With r²SCAN+rVV10, we obtain for CeYTe6 (space group Amm2) a conventional cell volume (16 atoms) of 490.6 Å³.
Calculations on tetragonal Na2MgSiS4 (space group I-42m, no. 121) with vdW-DF2 yield a cell volume V (Z = 2) of 345.8 Å³ and a volume per atom of 21.61 Å³.
With PET-OMat-S (machine-learned potential), we obtain for monoclinic Ir2Pd2GeSi3 (space group Pm, no. 6) a volume of the unit cell of 122.1 Å³, a number of formula units Z of 1 and a volume per atom of 15.27 Å³.
Calculations on Ir3CuAl4 (space group P4/mmm) with r2SCAN yield a volume of the conventional unit cell of 106.3 Å³ and a number of atoms in the cell of 8.
With r²SCAN+rVV10, we obtain for rhombohedral Hf2TiS3Se3 (space group R3, no. 146) a unit cell volume (hexagonal axes, 27 atoms) of 614.8 Å³.
Calculations on ZrIr2Pd2 (space group Cmmm) with r2SCAN yield a unit cell volume (20 atoms) of 310.4 Å³ and a volume per atom of 15.52 Å³.
With PBE, we obtain for hexagonal SiSn (space group P63/mmc, no. 194) a unit cell volume of 93.35 Å³ and a number of formula units Z of 2.
With r²SCAN+rVV10, we obtain for monoclinic potassium sodium bismuth oxide (KNa2BiO4) (space group P2/c, no. 13) a volume of the unit cell of 237.3 Å³ and a number of formula units Z of 2.
Calculations on tetragonal EuCu2SiS4 (space group I-42m, no. 121) with r2SCAN yield a cell volume V of 309.9 Å³ and a number of atoms in the cell of 16.
With r2SCAN, we obtain for monoclinic Cd3PI3 (space group Pm, no. 6) a unit cell volume (Z = 1) of 256.7 Å³ and a volume per atom of 36.67 Å³.
Calculations on rhombohedral manganese iron sulfide (Mn7Fe2S8) (space group R-3m, no. 166) with r2SCAN yield a cell volume V (hexagonal axes, Z = 3) of 972.6 Å³.
Calculations on PdPt7Si2 (space group I4/mmm) with r2SCAN yield a conventional cell volume of 307.2 Å³, a number of formula units Z of 2 and a volume per atom of 15.36 Å³.
Calculations on tetragonal Zn2BeSe2Br2 (space group P-4m2, no. 115) with HSE06 yield a unit cell volume of 236.6 Å³ and a number of atoms in the cell of 7.
With r²SCAN+rVV10, we obtain for cubic yttrium zirconium nitride (YZr3N4) (space group Pm-3m, no. 221) a unit cell volume of 100.1 Å³ and a number of atoms in the cell of 8.
With MACE-MPA-0 (machine-learned potential), we obtain for monoclinic BaZrAs2O8 (space group C2/m, no. 12) a unit-cell volume (24 atoms) of 407.4 Å³.
Calculations on B2 TiOs with OFR2 yield a volume of the unit cell (Z = 1) of 28.88 Å³ and a volume per atom of 14.44 Å³.